Ge-doped Sc3Si5(11-20)/Si(001) interface (Ge on Si site), 1.12 × 10¹⁴ atoms per square centimeter / r2SCAN (remark: an idealized interface; this method failed its lab check) / segregation energy from bulk Si: -0.22 eV / E(solute at interface) − E(solute in bulk Sc3Si5): -0.16 eV / partitioning energy (bulk Sc3Si5 minus bulk Si): -0.05 eV / change in n-type Schottky barrier height (doped − undoped): 0.01 eV